Calculated properties

According to HSE06+D3, BSe in R-3m has a net magnetic moment of 0.00 μB per formula unit.